Calculated properties

Formula; Space group; Case; Functional; Result
alpha-silver metavanadate; -; -; r²SCAN shifted to the HSE06 gap; "refractive index in the long-wavelength limit 2.21; ion-clamped dielectric constant 4.90; real refractive index (589 nm) 2.34; Δn (long-wavelength limit) 0.285; double refraction for 589 nm light 0.365; Vd 12"
Hf₃PuNa₄S₈; R3̄m; -; HSE06; calculated E_gap 0.0 eV
RhMnRbCl₆; P312; -; r²SCAN+U+rVV10; "energy above the convex hull 36 meV per atom; crystallographic density Dx 3.01 g/cc"
BiCe₂Cs₃Te₆; C2/m; -; r²SCAN+rVV10; "number of 5p electrons per cesium atom in filled states 6.0; centroid of the occupied Cs 5p PDOS (E_VBM = 0) -9.20 eV; number of 5d electrons per cerium atom in filled states 1.7; number of 4f electrons per cerium atom in filled states 1.2; centroid of the occupied Ce 4f PDOS (E_VBM = 0) -0.15 eV; number of 6s electrons per bismuth atom in filled states 2.0"
TlH₃S₂; P1̄; -; r²SCAN+rVV10; "hole mass along an axis tilted 9° from [111] 0.84 m₀; valence-band hole effective mass at an angle of 22° to the reciprocal axis a* 1.4 m₀; hole mass along an axis tilted 17° from [111̄] 3.5 m₀"
AgZn2AlSe4; I-42m; -; r2SCAN; volume 24 Å^3/atom
TiNbAu; P4/nmm; at 16 GPa; r2SCAN; "a-axis length 3.235 angstrom; unit cell dimension c 9.081 angstrom; crystallographic density Dx 11.80 g/cc; mean distance to the closest neighbouring atom 2.695 angstrom; minimum first-shell distance around Nb 2.732 angstrom; d_max from Nb to its first coordination shell 3.235 angstrom"
MnZn₄S₅; Cm; -; r2SCAN; "electric field gradient Vzz at Mn -0.80 ×10²¹ V/m²; Mn quadrupolar asymmetry parameter ηQ 0.13; size of the Mn NMR quadrupolar coupling CQ 6.36 MHz; highest-frequency Mn NQR line 1.90 MHz"